W₂O₄(PO₄) (P2₁2₁2₁) by r2SCAN+U -> unscreened Drude plasma energy 2.48 eV, lowest principal unscreened plasma frequency 0.19 eV, energy of the lowest plasmon mode 1.50 eV, extent of the optically clear region above the plasmon energy 0.60 eV, solar absorptance αs (opaque) 70 %, luminous transmittance of a 10 nm thick film 74 %
C₄H₂Cl₂N₄O₂ (C2/c) by r2SCAN+rVV10 -> conduction-band density-of-states effective mass 11 mₑ, effective density of states in the conduction band at room temperature 9.6e+20 per cm³, energy separation to the next conduction band 0.00 eV, hole mass 3.5 mₑ, density-of-states mass md* for holes 3.2 mₑ, effective valence band density of states (300 K) 1.5e+20 per cm³
La₆AsP₃Se₂ (C2/m) by r2SCAN+rVV10 -> reflectance at a wavelength of 450 nm 29 %, reflectance at a wavelength of 550 nm 28 %, reflectance at a wavelength of 633 nm 25 %, reflectance at a wavelength of 650 nm 25 %
BaMgPdAl (R3m) by r2SCAN -> plasma frequency 4.39 eV, rms band velocity at the Fermi level 5.41 ×10⁵ m/s, ρλ 15.6 ×10⁻¹⁶ Ω m², minimum plasma frequency 1.88 eV, plasma frequency along the direction where it is highest 5.21 eV, resistivity × MFP along the best axis 11.7 ×10⁻¹⁶ Ω m²
Hf₄S (P2/c) by r2SCAN -> Hf-5d N(EF) per eV per Hf atom 0.57, S-3p N(EF) per eV per S atom 0.038
NaSb (P21/c) by PBE -> ΔEf -0.34 eV atom⁻¹; vs measured: formation enthalpy = -66.2 kJ/mol
Ca₅Si₂N₆ (C2/m) by r2SCAN -> elastic stiffness C11 178 GPa, elastic stiffness C12 50.4 GPa, elastic stiffness C13 90.3 GPa, elastic stiffness C22 182 GPa, elastic stiffness C23 56.7 GPa, elastic stiffness C33 195 GPa
MgGa₂H₂F₆ (P-3m1) by HSE06 -> calculated Eg 7.64 eV
ordered GaTe₀.₃₇₅Se₀.₆₂₅ (Cm), atomically thin sheet, 1 layer by r2SCAN+D3(BJ) -> cleavage energy Ecl 0.27 J/m^2
Sc₅Pb₃/α-Ga₂O₃(0001) metal-semiconductor junction by r2SCAN with HSE06 band edges (remark: this method failed its lab check) -> Schottky barrier to the conduction band -0.51 eV, Schottky barrier to the valence band 5.13 eV
MgPd6As (P4/mmm) by r2SCAN -> L* value 84, CIELAB a* -1, b* coordinate in CIELAB colour space 0.00, CIELAB chroma C* 1
Cs₃Ag₂O₄ (Cmcm) by r2SCAN -> electric field gradient Vzz at O -10.6 ×10²¹ V/m², EFG asymmetry parameter η at the O site 0.77, abs(CQ) for O 6.54 MHz, frequency of the uppermost O NQR line 1.80 MHz
ScMnGe (001) surface (P4/nmm), 6.7 Å film by LDA -> DOS near EF (about ±0.2 eV) 0.397 states/eV per atom, DOS spin polarization near EF -64.53 %, highest spin moment of any atom 2.201 μ_B
ordered In₀.₂Ga₀.₂Al₀.₆P (R3m) by PBEsol -> average volume per atom 21.3 Å^3/atom
Re(NH₃)₂O(OH)₂ (P1) by r2SCAN+rVV10 (remark: the magnetic order is undecided) -> total magnetic moment per atom 0.00 μ_B/atom
LaRhAl₁₁ (C2/m) by r2SCAN -> ε2^inter(0.5 eV) 141, ε2^inter(0.75 eV) 99, ε2^inter(1 eV) 70, ε2^inter(1.25 eV) 58, ε2^inter(1.5 eV) 45, ε2^inter(2 eV) 28
Na₂ClF₆ (P2₁/c) by r2SCAN -> first-neighbor distance r(Cl–F) 1.79 Å, first-neighbor distance r(Na–F) 2.26 Å
IrPt₆Zn (C2/m), Ir-193 Mossbauer data by r2SCAN -> δIS (Ir, rel. to Ir metal) -0.75 mm/s
CaMgBiI (R-3m) by r2SCAN shifted to the HSE06 gap+SOC -> calculated onset energy in excess of the band gap Eg 0.48 eV, direct-transition absorption onset at α = 10 × 10⁴ cm⁻¹ 2.56 eV, direct absorption coefficient at 589 nm 4.4 per μm, theoretical maximum power conversion efficiency of a 0.5 μm thick solar cell from direct absorption 18.8 %
Ra₂N₂Br (C2/c) by r2SCAN+rVV10 -> ΔEf -1.21 eV atom⁻¹
RbBaVS₄ (P2₁/m) by r2SCAN+rVV10 -> elastic stiffness C44 11.1 GPa, elastic stiffness C55 11.7 GPa, elastic stiffness C66 8.8 GPa, elastic stiffness C15 -11.3 GPa, elastic stiffness C25 -0.9 GPa, elastic stiffness C35 0.3 GPa
MnHgF₂ (C2/m), +2% biaxial strain in the (001) plane by PBEsol -> total magnetic moment per atom 0.00 μ_B/atom
CaSnS₂ (P2₁/m), p-type carriers by HSE06+SOC -> S at carrier concentration 1e+18 cm⁻³ and T = 900 K 461 μV K⁻¹, S at carrier concentration 1e+19 cm⁻³ and T = 900 K 284 μV K⁻¹, S at carrier concentration 1e+20 cm⁻³ and T = 900 K 116 μV K⁻¹
Tl₂NiPd₃Se₆ (P-3m1) by r2SCAN shifted to the HSE06 gap -> calculated onset energy in excess of the band gap Eg 0.02 eV, direct-transition absorption onset at α = 10 × 10⁴ cm⁻¹ 1.07 eV, direct absorption coefficient at 589 nm 56 per μm, theoretical maximum power conversion efficiency of a 0.5 μm thick solar cell from direct absorption 16.0 %